r2SCAN+rVV10 with HSE06 band edges run on InGaAlSb3 (Imm2), Si on Ga's site, in the growth that favours it most finished: formation energy with Fermi level at valence band top (charge +1) = 0.36 eV, formation energy with Fermi level at valence band top (charge 0) = 1.30 eV, formation energy with Fermi level at valence band top (charge -1) = 2.54 eV
r2SCAN+rVV10 run on C12H17NO4 (P-1, #2) finished: formation energy = -0.23 eV per atom
r2SCAN with HSE06 band edges run on t-zirconia, tantalum at an interstitial site (Ta_i) (remark: further charges may be stable) finished: emission width at 300 K (hole capture at charge +3) = 0.52 eV
r²SCAN run on TiTaSi (Fddd) finished: formation energy = -0.68 eV per atom
r²SCAN run on ordered Cd0.2Zn0.8Se (R3m, #160) finished: volume = 23.9 Å³ per atom
r²SCAN run on TaCo2B2 (P21/m) finished: nearest neighbours (Co–B) = 1.92 Å, nearest neighbours (Ta–B) = 2.44 Å
r²SCAN run on Cs2Al2GeSi (P4mm) finished: mean Bader basin volume (Cs) = 39.1 Å³, mean Bader basin volume (Al) = 10.4 Å³, mean Bader basin volume (Ge) = 38.7 Å³, mean Bader basin volume (Si) = 39.2 Å³
r2SCAN+rVV10 shifted to the HSE06 gap run on RbKRhCl6 (P312, #149) finished: refractive index at 589 nm (across c) = 2.06, refractive index at 589 nm (along c) = 4.02
r2SCAN+rVV10 with HSE06 band edges run on monolayer BiOCl on Pt(111) (remark: this method failed a lab check: a barrier's change between two contacts, against spectra) finished: hole barrier = 2.979 eV
r2SCAN+U run on Zn2CoF6 (C2/c, #15) finished: energy above hull = 84 meV/atom, density = 4.87 g/cm³
r²SCAN run on CsZn2In2F7 (R32) finished: mean electron effective mass = 0.70 electron masses
r2SCAN+rVV10 run on Pt2InAs (P-6m2), (11-20) surface finished: work function = 4.65 eV